When HfGaScO$_5$ (Pm) is calculated with r²SCAN, the conventional cell volume is 814.7 Å³ and the number of atoms in the cell is 64.

We ran r²SCAN on Ag3MnPd3O8 (C2/m) and found that its volume of the unit cell is 407.7 Å³ and its number of atoms in the cell is 30.

When ZrNa$_2$I$_6$ (R$\bar{3}$) is calculated with r²SCAN+rVV10, the cell volume (hexagonal axes) is 1015 Å³, the number of formula units Z is 3 and the volume per atom is 37.58 Å³.

When NbTi$_2$ZrO$_8$ (P$\bar{1}$) is calculated with GGA-PBE, the unit cell volume (12 atoms) is 139.8 Å³.

We ran r²SCAN on Au$_4$LaSr$_3$ (Im$\bar{3}$m) and found that its unit cell volume is 433.4 Å³ and its number of atoms in the cell is 16.

We ran r²SCAN+rVV10 on Zr$_4$MgN$_5$ (I4/m) and found that its unit cell volume is 233.8 Å³, its number of atoms in the cell is 20 and its volume per atom is 11.69 Å³.

When Heusler SnHfRu$_2$ (Fm$\bar{3}$m) is calculated with PBE+D3, the unit cell volume is 260.6 Å³ and the number of atoms in the cell is 16.

When wurtzite GaN is calculated with GGA-PBE, the cell volume (4 atoms) is 47.03 Å³.

When Ga$_2$ZnZr$_6$ (P$\bar{6}$2m) is calculated with r²SCAN, the unit cell volume (9 atoms) is 184.9 Å³.

We ran PET-MAD-S 1.6 (machine-learned potential) on sphalerite-type CdTe and found that its conventional cell volume (Z = 4) is 281.6 Å³.

We ran MS-PBEl on ZnGePAs (Cc) and found that its cell volume is 343.6 Å³ and its number of formula units Z is 4.

We ran PET-OMat-S (machine-learned potential) on PdPtMn$_2$ (Pmmm) (remark: not the ground state) and found that its unit cell volume (Z = 1) is 60.41 Å³.

We ran PBE+D3(BJ) on LiAsO$_2$ (P4mm) and found that its volume of the conventional unit cell (Z = 1) is 47.05 Å³.

When Os$_2$YP$_2$ (I4/mmm) is calculated with GGA-PBEsol, the unit cell volume (Z = 2) is 155.4 Å³ and the volume per atom is 15.54 Å³.

When Sn$_4$AuPt (P4/mmm) is calculated with GGA-PBEsol, the cell volume is 141.6 Å³, the number of atoms in the cell is 6 and the volume per atom is 23.61 Å³.

We ran r²SCAN+rVV10 on HfPaSe$_4$ (C2/m) and found that its volume of the unit cell (Z = 2) is 340.3 Å³.

When PtPdTe$_2$O$_6$ (P$\bar{1}$) is calculated with rVV10, the unit cell volume is 159.0 Å³, the number of atoms in the cell is 10 and the volume per atom is 15.90 Å³.

We ran r²SCAN on Cd$_3$Ca$_2$SrSe$_6$ (C2) and found that its unit cell volume is 609.3 Å³ and its number of atoms in the cell is 24.

When RuW$_2$TiN$_4$ (P$\bar{3}$m1) is calculated with GGA-PBEsol, the unit cell volume is 78.40 Å³ and the number of formula units Z is 1.

When full-Heusler Co$_2$FeGe is calculated with LDA, the cell volume (16 atoms) is 173.9 Å³.

When SrCaMgP2 (Cmc21) is calculated with r²SCAN+rVV10, the unit cell volume (20 atoms) is 492.4 Å³.

We ran r²SCAN on SnSc$_2$MgN$_4$ (I4/mmm) and found that its cell volume is 180.8 Å³ and its number of formula units Z is 2.

When InNaO$_2$ (R$\bar{3}$m) is calculated with r²SCAN+D4, the cell volume V (hexagonal axes, Z = 3) is 147.1 Å³.

When Ti$_2$IBrCl$_2$ (Pmn2$_1$) is calculated with r²SCAN+U+rVV10, the volume of the conventional unit cell is 336.1 Å³ and the number of formula units Z is 2.